Compound	Symmetry	System	Theory	Result
(001)-oriented Ta3Co3GaSiAs surface	C222_1	spin polarization neglected	r²SCAN	surface energy 2.92 J/m2
LiCuPaTe3	Cmcm	-	r2SCAN+rVV10	nearest neighbours (Cu–Te) 2.61 Å; nearest neighbours (Li–Te) 2.89 Å; nearest neighbours (Pa–Te) 3.06 Å
Rb4PuO5	I4/m	-	r2SCAN+U	net moment 0.00 μB/atom
Rb3Pu2HfTe6	C2/m	-	r2SCAN+rVV10	sizes of spin moments (with spin-orbit coupling, Pu) 5.00 μB; sizes of spin moments (with spin-orbit coupling, Hf) 0.17 μB; net spin moment (with spin-orbit coupling) 10.69 μB per formula unit
Mg5ZnO6	C2/m	-	r²SCAN	density 4.18 g/cm³; energy above competing phases 15 meV/atom; cohesive energy 4.99 eV/atom
BaZnTiSe4	P4/nbm	-	r2SCAN+rVV10	hole mass (in the ab plane) 1.1 m_e; hole mass (along c) 0.61 m_e
Sc6Bi3TeSe2	C2/m	-	PBEsol	density of states within about 0.4 eV of the Fermi level 0.519 states/eV per atom; shear modulus (Hill average) 39.92 GPa; Young's modulus (Hill average) 101.2 GPa; Poisson's ratio (Hill average) 0.268; longitudinal speed of sound in a polycrystal 4.256 km/s; transverse speed of sound in a polycrystal 2.397 km/s
Ca3Co(CN)3	P6_3/m	300 K	r²SCAN	isochoric heat capacity 1.98 MJ/(m³ K)
Mg5VO6	C2/m	-	r2SCAN+DMFT at 600 K	magnetic ions' share of the states at the poorer edge of the gap by DMFT, taken as 0 if there is no gap or a wide band sets it 53 %
Zr3Te2Se	R32	-	PET-OMat-S (machine-learned potential)	elastic constant C44 103.2 GPa; Poisson's ratio (Hill average) 0.231; longitudinal speed of sound in a polycrystal 5.210 km/s; transverse speed of sound in a polycrystal 3.080 km/s; elastic Debye temperature 357.4 K
Sr5In2	Ibam	-	r²SCAN	states at the Fermi level 0.20 per eV per atom
YPd4Si	Cmmm	-	r²SCAN	field gradient Vzz (Y) 8.59 ×10²¹ V/m²; field gradient's asymmetry (Y) 0.45; field gradient Vzz (Si) -2.43 ×10²¹ V/m²; field gradient's asymmetry (Si) 0.79